Simulation summary

| Formula | Space group | System | Method | Result |
|---|---|---|---|---|
| Sr2MgIn | P4/mmm | - | r²SCAN | calculated bandgap 0.0 eV |
| Zr₃SiO₈ | I4̄2m | mobile holes (h⁺) | HSE06 with spin–orbit coupling | Seebeck coefficient S at T = 600 K and doping concentration 1e+18 cm⁻³ 817 uV/K; Seebeck coefficient S at T = 600 K and doping concentration 1e+19 cm⁻³ 619 uV/K; Seebeck coefficient S at T = 600 K and doping concentration 1e+20 cm⁻³ 421 uV/K; Seebeck coefficient S at T = 600 K and doping concentration 1e+21 cm⁻³ 229 uV/K |